Calculated properties

* HfO2 (Pca2_1), substitutional Si impurity at the Hf site: DD-RSH-CAM ε(0/−1) − Ev 5.53 eV, Ec − ε(0/−1) 1.65 eV, ε(−1/−2) − Ev 5.64 eV, Ec − ε(−1/−2) 1.55 eV
* Cmcm CaPtO3(110) on Fd-3m C(100): r2SCAN+rVV10 work of separation per unit area 3.63 J m⁻², shortest distance across the interface 1.31 Å, interface dipole potential step ΔV -0.633 eV